{"compound": "Cs3RbK2As2", "space_group": "#156", "method": "r²SCAN+rVV10", "4s-projected electron count per As site in the occupied bands": 1.8, "As 4s-band center vs. VBM (occupied states) [eV]": -8.37, "4p-projected electron count per As site in the occupied bands": 4.8, "As 4p-band center vs. VBM (occupied states) [eV]": -0.38}
{"compound": "Hf2AgAu", "space_group": "Pmma", "method": "r2SCAN", "5d-projected electron count per Hf site in the occupied bands": 3.1, "hafnium 5d band centre (filled states only, Fermi level at zero) [eV]": -1.94, "4d-projected electron count per Ag site in the occupied bands": 9.7, "silver 4d band centre (filled states only, Fermi level at zero) [eV]": -5.47, "5d-projected electron count per Au site in the occupied bands": 9.5, "gold 5d band centre (filled states only, Fermi level at zero) [eV]": -5.29}
{"compound": "Y5Os4Ge10", "space_group": "#127", "method": "r2SCAN", "4d-projected electron count per Y site in the occupied bands": 2.1, "yttrium 4d band centre (filled states only, Fermi level at zero) [eV]": -2.74, "5d-projected electron count per Os site in the occupied bands": 7.2, "osmium 5d band centre (filled states only, Fermi level at zero) [eV]": -2.59, "4s-projected electron count per Ge site in the occupied bands": 1.4, "germanium 4s band centre (filled states only, Fermi level at zero) [eV]": -8.90}
{"compound": "C18H26CuN4O4S2", "space_group": "P-1", "method": "r²SCAN+rVV10", "2p-projected electron count per C site in the occupied bands": 2.9, "C 2p-band center vs. VBM (occupied states) [eV]": -5.72, "2p-projected electron count per O site in the occupied bands": 4.9, "O 2p-band center vs. VBM (occupied states) [eV]": -4.07, "3p-projected electron count per S site in the occupied bands": 1.5, "S 3p-band center vs. VBM (occupied states) [eV]": -7.66}
{"compound": "TlCoF5", "space_group": "#15", "method": "r²SCAN+U", "2p-projected electron count per F site in the occupied bands": 5.6, "F 2p-band center vs. VBM (occupied states) [eV]": -3.69}
{"compound": "PuMo2Si2C", "space_group": "#123", "method": "r2SCAN", "6d-projected electron count per Pu site in the occupied bands": 2.4, "5f-projected electron count per Pu site in the occupied bands": 5.4, "plutonium 5f band centre (filled states only, Fermi level at zero) [eV]": -0.98, "4d-projected electron count per Mo site in the occupied bands": 5.2, "molybdenum 4d band centre (filled states only, Fermi level at zero) [eV]": -3.14, "3p-projected electron count per Si site in the occupied bands": 2.6}
{"compound": "LiTb2CuO2Se2", "space_group": "P-4m2", "method": "r2SCAN", "5d-projected electron count per Tb site in the occupied bands": 1.3, "Tb 5d-band center vs. VBM (occupied states) [eV]": -4.14, "3d-projected electron count per Cu site in the occupied bands": 9.8, "Cu 3d-band center vs. VBM (occupied states) [eV]": -1.79, "2p-projected electron count per O site in the occupied bands": 4.8, "O 2p-band center vs. VBM (occupied states) [eV]": -3.84}
{"compound": "SrLa2Ni4Ga2", "space_group": "#12", "method": "r2SCAN", "4s-projected electron count per Ga site in the occupied bands": 1.3, "gallium 4s band centre (filled states only, Fermi level at zero) [eV]": -6.84, "4p-projected electron count per Ga site in the occupied bands": 2.6, "gallium 4p band centre (filled states only, Fermi level at zero) [eV]": -2.55}
{"compound": "TiAg3Zn4", "space_group": "#123", "method": "r2SCAN", "3d-projected electron count per Ti site in the occupied bands": 3.2, "titanium 3d band centre (filled states only, Fermi level at zero) [eV]": -1.55, "4d-projected electron count per Ag site in the occupied bands": 9.9, "silver 4d band centre (filled states only, Fermi level at zero) [eV]": -5.33, "3d-projected electron count per Zn site in the occupied bands": 10, "zinc 3d band centre (filled states only, Fermi level at zero) [eV]": -7.65}
{"compound": "Y3CrAl3Sn2", "space_group": "#189", "method": "r2SCAN", "4d-projected electron count per Y site in the occupied bands": 2.2, "yttrium 4d band centre (filled states only, Fermi level at zero) [eV]": -2.21, "3d-projected electron count per Cr site in the occupied bands": 5.0, "chromium 3d band centre (filled states only, Fermi level at zero) [eV]": -1.99, "3p-projected electron count per Al site in the occupied bands": 2.3, "aluminum 3p band centre (filled states only, Fermi level at zero) [eV]": -3.03}
{"compound": "AgIrO4", "space_group": "#2", "method": "r2SCAN", "4d-projected electron count per Ag site in the occupied bands": 9.4, "silver 4d band centre (filled states only, Fermi level at zero) [eV]": -3.20, "5d-projected electron count per Ir site in the occupied bands": 6.1, "iridium 5d band centre (filled states only, Fermi level at zero) [eV]": -5.22, "2p-projected electron count per O site in the occupied bands": 4.8, "oxygen 2p band centre (filled states only, Fermi level at zero) [eV]": -4.08}
{"compound": "LaIrO4", "space_group": "#14", "method": "r2SCAN", "2p-projected electron count per O site in the occupied bands": 4.8, "oxygen 2p band centre (filled states only, Fermi level at zero) [eV]": -3.70}
{"compound": "ScZrZn2Ga2", "space_group": "#164", "method": "r2SCAN", "3d-projected electron count per Sc site in the occupied bands": 2.0, "scandium 3d band centre (filled states only, Fermi level at zero) [eV]": -1.82, "4d-projected electron count per Zr site in the occupied bands": 3.3, "zirconium 4d band centre (filled states only, Fermi level at zero) [eV]": -2.04, "3d-projected electron count per Zn site in the occupied bands": 9.9, "zinc 3d band centre (filled states only, Fermi level at zero) [eV]": -7.66}
{"compound": "CaLaCuGa", "space_group": "F-43m", "method": "r2SCAN", "5d-projected electron count per La site in the occupied bands": 2.5, "lanthanum 5d band centre (filled states only, Fermi level at zero) [eV]": -1.75, "4f-projected electron count per La site in the occupied bands": 0.2, "lanthanum 4f band centre (filled states only, Fermi level at zero) [eV]": -1.06, "3d-projected electron count per Cu site in the occupied bands": 9.8, "copper 3d band centre (filled states only, Fermi level at zero) [eV]": -2.62}
{"compound": "PtBi4", "space_group": "#88", "method": "r²SCAN+rVV10", "5d-projected electron count per Pt site in the occupied bands": 9.0, "platinum 5d band centre (filled states only, Fermi level at zero) [eV]": -3.62, "6s-projected electron count per Bi site in the occupied bands": 1.9, "bismuth 6s band centre (filled states only, Fermi level at zero) [eV]": -10.94, "6p-projected electron count per Bi site in the occupied bands": 3.0, "bismuth 6p band centre (filled states only, Fermi level at zero) [eV]": -3.13}
{"compound": "ScIn2Br5", "space_group": "C2/c", "method": "r²SCAN+rVV10", "3d-projected electron count per Sc site in the occupied bands": 1.5, "5s-projected electron count per In site in the occupied bands": 1.8, "In 5s-band center vs. VBM (occupied states) [eV]": -2.50, "5p-projected electron count per In site in the occupied bands": 0.9, "4p-projected electron count per Br site in the occupied bands": 5.4, "Br 4p-band center vs. VBM (occupied states) [eV]": -2.62}
{"compound": "Tl2HgPdCl6", "space_group": "#12", "method": "r²SCAN+rVV10", "6s-projected electron count per Tl site in the occupied bands": 2.0, "Tl 6s-band center vs. VBM (occupied states) [eV]": -3.42, "6p-projected electron count per Tl site in the occupied bands": 0.7, "5d-projected electron count per Hg site in the occupied bands": 9.9, "Hg 5d-band center vs. VBM (occupied states) [eV]": -6.46, "4d-projected electron count per Pd site in the occupied bands": 8.8}
{"compound": "Li(O2)4", "space_group": "#10", "method": "r²SCAN+rVV10", "2p-projected electron count per O site in the occupied bands": 3.9, "oxygen 2p band centre (filled states only, Fermi level at zero) [eV]": -5.98}
{"compound": "CuAl5Te8", "space_group": "C2", "method": "r²SCAN+rVV10", "3d-projected electron count per Cu site in the occupied bands": 9.8, "Cu 3d-band center vs. VBM (occupied states) [eV]": -1.69, "3p-projected electron count per Al site in the occupied bands": 1.8, "5s-projected electron count per Te site in the occupied bands": 1.7, "Te 5s-band center vs. VBM (occupied states) [eV]": -11.40, "5p-projected electron count per Te site in the occupied bands": 4.4}
{"compound": "Cu3Ti(PO4)4", "space_group": "Pm", "method": "r2SCAN", "3d-projected electron count per Cu site in the occupied bands": 9.1, "Cu 3d-band center vs. VBM (occupied states) [eV]": -2.41, "3d-projected electron count per Ti site in the occupied bands": 1.9, "Ti 3d-band center vs. VBM (occupied states) [eV]": -4.34, "3p-projected electron count per P site in the occupied bands": 1.0, "P 3p-band center vs. VBM (occupied states) [eV]": -5.69}
{"compound": "Ca3PuO6", "space_group": "#148", "method": "r²SCAN+U", "6d-projected electron count per Pu site in the occupied bands": 1.6, "Pu 6d-band center vs. VBM (occupied states) [eV]": -3.53, "5f-projected electron count per Pu site in the occupied bands": 4.7, "Pu 5f-band center vs. VBM (occupied states) [eV]": -2.02, "2p-projected electron count per O site in the occupied bands": 4.9, "O 2p-band center vs. VBM (occupied states) [eV]": -2.39}
{"compound": "Sc2Pd6Al", "space_group": "R-3m", "method": "r2SCAN", "3d-projected electron count per Sc site in the occupied bands": 1.6, "scandium 3d band centre (filled states only, Fermi level at zero) [eV]": -2.50, "4d-projected electron count per Pd site in the occupied bands": 9.4, "palladium 4d band centre (filled states only, Fermi level at zero) [eV]": -3.21, "3p-projected electron count per Al site in the occupied bands": 2.1, "aluminum 3p band centre (filled states only, Fermi level at zero) [eV]": -3.67}
{"compound": "RbTiSn2Cl8", "space_group": "#2", "method": "r²SCAN+U+rVV10", "5p-projected electron count per Sn site in the occupied bands": 1.3, "3p-projected electron count per Cl site in the occupied bands": 5.5, "Cl 3p-band center vs. VBM (occupied states) [eV]": -3.14}
{"compound": "Y2Te2S", "space_group": "#72", "method": "r²SCAN+rVV10", "4d-projected electron count per Y site in the occupied bands": 1.8, "5s-projected electron count per Te site in the occupied bands": 1.7, "Te 5s-band center vs. VBM (occupied states) [eV]": -10.90, "5p-projected electron count per Te site in the occupied bands": 4.7, "Te 5p-band center vs. VBM (occupied states) [eV]": -2.43, "3p-projected electron count per S site in the occupied bands": 4.7}
{"compound": "Y2Pd9Zn", "space_group": "#123", "method": "r2SCAN", "4d-projected electron count per Y site in the occupied bands": 2.0, "yttrium 4d band centre (filled states only, Fermi level at zero) [eV]": -2.73, "4d-projected electron count per Pd site in the occupied bands": 9.4, "palladium 4d band centre (filled states only, Fermi level at zero) [eV]": -2.53, "3d-projected electron count per Zn site in the occupied bands": 10, "zinc 3d band centre (filled states only, Fermi level at zero) [eV]": -6.80}
{"compound": "Cs3Y3NpSe8", "space_group": "#166", "method": "r²SCAN+rVV10", "4p-projected electron count per Se site in the occupied bands": 4.8, "Se 4p-band center vs. VBM (occupied states) [eV]": -1.55}
{"compound": "CaIrF6", "space_group": "#12", "method": "r²SCAN+rVV10", "5d-projected electron count per Ir site in the occupied bands": 6.4, "Ir 5d-band center vs. VBM (occupied states) [eV]": -3.34, "2p-projected electron count per F site in the occupied bands": 5.6, "F 2p-band center vs. VBM (occupied states) [eV]": -4.62}
{"compound": "Mg2Ga2Se2S3", "space_group": "#164", "method": "r²SCAN+rVV10", "4s-projected electron count per Ga site in the occupied bands": 1.0, "Ga 4s-band center vs. VBM (occupied states) [eV]": -7.42, "4p-projected electron count per Ga site in the occupied bands": 1.7, "4p-projected electron count per Se site in the occupied bands": 4.4, "Se 4p-band center vs. VBM (occupied states) [eV]": -2.84, "3p-projected electron count per S site in the occupied bands": 5.2}
{"compound": "MgSO4·5H2O", "space_group": "P-1", "method": "r²SCAN+rVV10", "1s-projected electron count per H site in the occupied bands": 0.4, "H 1s-band center vs. VBM (occupied states) [eV]": -6.79, "3p-projected electron count per S site in the occupied bands": 1.2, "S 3p-band center vs. VBM (occupied states) [eV]": -5.74, "2p-projected electron count per O site in the occupied bands": 5.0, "O 2p-band center vs. VBM (occupied states) [eV]": -3.24}
{"compound": "EuNiGe2", "space_group": "#63", "method": "r2SCAN", "5d-projected electron count per Eu site in the occupied bands": 1.9, "europium 5d band centre (filled states only, Fermi level at zero) [eV]": -3.32, "4f-projected electron count per Eu site in the occupied bands": 6.8, "europium 4f band centre (filled states only, Fermi level at zero) [eV]": -0.40, "3d-projected electron count per Ni site in the occupied bands": 8.9, "nickel 3d band centre (filled states only, Fermi level at zero) [eV]": -2.19}
{"compound": "LaNi9Zn2", "space_group": "P4/mbm", "method": "r2SCAN", "5d-projected electron count per La site in the occupied bands": 2.7, "lanthanum 5d band centre (filled states only, Fermi level at zero) [eV]": -2.93, "4f-projected electron count per La site in the occupied bands": 0.2, "lanthanum 4f band centre (filled states only, Fermi level at zero) [eV]": -1.95, "3d-projected electron count per Ni site in the occupied bands": 8.9, "nickel 3d band centre (filled states only, Fermi level at zero) [eV]": -2.18}
{"compound": "NiPdIrO6", "space_group": "#163", "method": "r²SCAN+U", "3d-projected electron count per Ni site in the occupied bands": 8.1, "Ni 3d-band center vs. VBM (occupied states) [eV]": -3.30, "4d-projected electron count per Pd site in the occupied bands": 7.8, "Pd 4d-band center vs. VBM (occupied states) [eV]": -4.21, "5d-projected electron count per Ir site in the occupied bands": 6.1, "Ir 5d-band center vs. VBM (occupied states) [eV]": -4.93}